1. SrPd2H5 (No. 139): DFT (r2SCAN) cell volume V (16 atoms) 162.7 Å³
2. m-Ag2Mo2O7: DFT (r2SCAN) cell volume V 592.7 Å³, number of atoms in the cell 44
3. TiTaReAg (No. 129): DFT (r2SCAN) cell volume V 131.8 Å³, number of formula units Z 2, volume per atom 16.47 Å³
4. Be2CdPbSe4 (No. 82): r²SCAN+rVV10+SOC cell volume V (16 atoms) 374.8 Å³
5. NaFe3Cl9 (No. 9): r²SCAN+U+rVV10 cell volume V (52 atoms) 1446 Å³
6. Bi24Nb2O41 (No. 16): DFT (PBEsol) cell volume V (Z = 1) 1081 Å³
7. Ir2Ge3 (No. 194): DFT (r2SCAN) cell volume V 167.6 Å³, number of atoms in the cell 10
8. NbVC (P3m1): optB86b-vdW cell volume V 37.53 Å³, number of atoms in the cell 3, volume per atom 12.51 Å³
9. Zn2SnSiO6 (No. 146): rigid-ion Morse (force field) cell volume V (hexagonal axes) 303.8 Å³, number of formula units Z 3, volume per atom 10.13 Å³
10. Al4HfZrC5 (No. 160): DFT (PBE) cell volume V (hexagonal axes, 33 atoms) 397.3 Å³
11. NiIn4 (I4/mmm): DFT (r2SCAN) cell volume V 216.7 Å³, number of atoms in the cell 10
12. V2N (P42/mnm): DFT (r2SCAN) cell volume V 63.31 Å³, number of formula units Z 2, volume per atom 10.55 Å³